Calculated properties

[r²SCAN+rVV10] Mg4Se3S (space group R3m): ΔE_hull = 39 meV per atom, E_coh = 3.80 eV per atom, calculated density = 3.03 g/cm³
[r2SCAN] calcium ruthenium phosphide CaRu6P4 (space group P-6m2), S atom occupying a P lattice site (9-fold site), 1 of 12 replaced: unit-cell edge length a = 6.933 angstrom, cell parameter along the c axis = 3.678 angstrom, ⟨d_NN⟩ (dopant site, 9-fold coordination) = 2.434 angstrom, relative change in mean atomic volume = 0.014 %
[HSE06] magnesium phosphide MgP2 (space group P43212), (101) facet, terminated by Mg (out of MgP), with P (out of MgP) and P beneath, from the bulk band edges: surface IP = 5.41 eV
[r²SCAN+rVV10] lanthanum silver selenide LaAg3Se3 (space group R-3): u_rms of Ag along c at 298 K = 0.145 angstrom, u_rms of Ag perpendicular to c at 298 K = 0.155 angstrom, u_rms of La along c at 298 K = 0.106 angstrom, u_rms of La perpendicular to c at 298 K = 0.102 angstrom, u_rms of Se along c at 298 K = 0.116 angstrom, u_rms of Se perpendicular to c at 298 K = 0.114 angstrom
[r2SCAN] gadolinium cobalt boride Gd3Co11B4 (space group P6/mmm): avg. Bader vol. (Gd) = 15.5 Å^3, avg. Bader vol. (Co) = 12.2 Å^3, avg. Bader vol. (B) = 8.4 Å^3
[HSE06+SOC] RbSb2Se4 (space group P-1), conduction electrons: thermoelectric power at room temperature and a carrier density of 1e+18 cm⁻³ = -517 μV/K, thermoelectric power at room temperature and a carrier density of 1e+19 cm⁻³ = -321 μV/K, thermoelectric power at room temperature and a carrier density of 1e+20 cm⁻³ = -141 μV/K, thermoelectric power at room temperature and a carrier density of 1e+21 cm⁻³ = -47 μV/K
[B3LYP] tetragonal CeC2 (space group I4/mmm) (remark: in its own antiferromagnetic order): net spin moment = 0.00 μB/atom
[r2SCAN] intermetallic Sc2FePt9 (space group P4/mmm) (remark: metallic, and in good metals electrons carry most of the heat): bulk/shear modulus ratio = 2.34, P-wave velocity V_P = 4.58 km s⁻¹, transverse acoustic velocity = 2.39 km s⁻¹, average sound velocity = 2.67 km s⁻¹, Θ_D = 320 K, κ_L,min = 0.84 W m⁻¹ K⁻¹